Computed values

| compound | symmetry | method | remark | result |
|---|---|---|---|---|
| Cu<sub>2</sub>MgCa<sub>2</sub> | C2/c, no. 15 | r²SCAN | - | convex hull distance ΔE<sub>hull</sub> 17 meV atom⁻¹; atomisation energy per atom 2.83 eV/atom; N(E<sub>F</sub>) 0.53 per eV per atom; unenhanced Sommerfeld coefficient γ 6.25 mJ/(mol K²); calculated density 3.33 g/cm³ |
| Zr<sub>14</sub>HfSc | Amm2, no. 38 | r²SCAN | - | convex hull distance ΔE<sub>hull</sub> 79 meV atom⁻¹; atomisation energy per atom 5.57 eV/atom; N(E<sub>F</sub>) 0.97 per eV per atom; unenhanced Sommerfeld coefficient γ 36.6 mJ/(mol K²); calculated density 6.69 g/cm³; ΔE<sub>f</sub> with SOC 0.061 eV/atom |
| potassium 5-azidotetrazolate (KCN7) | P2<sub>1</sub>/c, no. 14 | r²SCAN | - | constant-volume heat capacity (Cv, 50 K) 47.7 J/(mol K); constant-volume heat capacity (Cv, 100 K) 77.4 J/(mol K); constant-volume heat capacity (Cv, 200 K) 105.3 J/(mol K); constant-volume heat capacity (Cv, 298 K) 127.8 J/(mol K); constant-volume heat capacity (Cv, 600 K) 175.5 J/(mol K); constant-volume heat capacity (Cv, 1000 K) 201.6 J/(mol K) |
| Zn<sub>2</sub>Ag<sub>5</sub>Cu | Amm2, no. 38 | r²SCAN | - | convex hull distance ΔE<sub>hull</sub> 65 meV atom⁻¹; atomisation energy per atom 2.63 eV/atom; N(E<sub>F</sub>) 0.24 per eV per atom; unenhanced Sommerfeld coefficient γ 4.48 mJ/(mol K²); calculated density 9.69 g/cm³ |
| Zn<sub>3</sub>Au<sub>4</sub>Ni | P4/mmm, no. 123 | r²SCAN | - | convex hull distance ΔE<sub>hull</sub> 53 meV atom⁻¹; atomisation energy per atom 2.99 eV/atom; N(E<sub>F</sub>) 0.36 per eV per atom; unenhanced Sommerfeld coefficient γ 6.72 mJ/(mol K²); calculated density 14.29 g/cm³; ΔE<sub>f</sub> with SOC -0.154 eV/atom |
| IrCo<sub>2</sub>Cr | Cmcm, no. 63 | r²SCAN | - | convex hull distance ΔE<sub>hull</sub> 79 meV atom⁻¹; atomisation energy per atom 5.06 eV/atom; N(E<sub>F</sub>) 0.58 per eV per atom; unenhanced Sommerfeld coefficient γ 5.48 mJ/(mol K²); calculated density 12.37 g/cm³; ΔE<sub>f</sub> with SOC -0.046 eV/atom |
| NiBiTe | P3m1, no. 156 | r²SCAN+rVV10 | - | atomisation energy per atom 3.49 eV/atom; N(E<sub>F</sub>) 0.38 per eV per atom; unenhanced Sommerfeld coefficient γ 2.67 mJ/(mol K²); calculated density 9.28 g/cm³; ΔE<sub>f</sub> with SOC -0.157 eV/atom |
| ScAu<sub>3</sub>O<sub>6</sub> | P-1, no. 2 | r²SCAN | - | vibrational contribution to the entropy at 50 K 21 J/(mol K); vibrational contribution to the entropy at 100 K 66 J/(mol K); vibrational contribution to the entropy at 200 K 150 J/(mol K); vibrational contribution to the entropy at 298 K 218 J/(mol K); vibrational contribution to the entropy at 600 K 367 J/(mol K); vibrational contribution to the entropy at 1000 K 488 J/(mol K) |
| Sn-doped AuZn<sub>3</sub> (Sn on 7/24 Zn sites) | - | r²SCAN | it fails the test of stability | (V<sub>compound</sub> − V<sub>elements</sub>)/V<sub>elements</sub> 3.85 %; Δ<sub>f</sub>H -0.0866 eV/atom; E<sub>hull</sub> (compound itself excluded from the hull) 0.078 eV/atom |
| Au3P11 | Cm | r²SCAN | - | constant-volume heat capacity (Cv, 50 K) 84 J/(mol K); constant-volume heat capacity (Cv, 100 K) 155 J/(mol K); constant-volume heat capacity (Cv, 200 K) 255 J/(mol K); constant-volume heat capacity (Cv, 298 K) 298 J/(mol K); constant-volume heat capacity (Cv, 600 K) 335 J/(mol K); constant-volume heat capacity (Cv, 1000 K) 344 J/(mol K) |
| Al<sub>3</sub>CuCa | I4mm, no. 107 | r²SCAN | - | convex hull distance ΔE<sub>hull</sub> 21 meV atom⁻¹; atomisation energy per atom 3.68 eV/atom; N(E<sub>F</sub>) 0.34 per eV per atom; unenhanced Sommerfeld coefficient γ 4.05 mJ/(mol K²); calculated density 3.24 g/cm³ |
| BiIn<sub>8</sub> | I4/mmm, no. 139 | r²SCAN | - | atomisation energy per atom 2.36 eV/atom; N(E<sub>F</sub>) 0.45 per eV per atom; unenhanced Sommerfeld coefficient γ 9.54 mJ/(mol K²); calculated density 7.61 g/cm³; ΔE<sub>f</sub> with SOC 0.025 eV/atom |
| VBeLa<sub>3</sub>S<sub>7</sub> | P6<sub>3</sub>, no. 173 | r²SCAN | - | vibrational contribution to the entropy at 50 K 36 J/(mol K); vibrational contribution to the entropy at 100 K 113 J/(mol K); vibrational contribution to the entropy at 200 K 253 J/(mol K); vibrational contribution to the entropy at 298 K 356 J/(mol K); vibrational contribution to the entropy at 600 K 553 J/(mol K); vibrational contribution to the entropy at 1000 K 703 J/(mol K) |
| Sc<sub>3</sub>YP<sub>4</sub> | Pm-3m, no. 221 | PET-OMAD-S (machine-learned potential) | - | average linear CTE at 300 K 7.368 ×10⁻⁶ K⁻¹; macroscopic Grüneisen parameter at 300 K 1.117; isobaric heat capacity at 300 K 180.40 J/(mol K); S_298.15 202.16 J/(mol K) |
| GaAgLa<sub>4</sub> | P4/mcc, no. 124 | r²SCAN | - | convex hull distance ΔE<sub>hull</sub> 68 meV atom⁻¹; atomisation energy per atom 3.85 eV/atom; N(E<sub>F</sub>) 1.12 per eV per atom; unenhanced Sommerfeld coefficient γ 15.78 mJ/(mol K²); calculated density 6.78 g/cm³ |
| Rh<sub>2</sub>WMg | P4/mmm, no. 123 | PBEsol+DMFT | - | γ<sub>el</sub> 5.968 mJ/(mol K²) |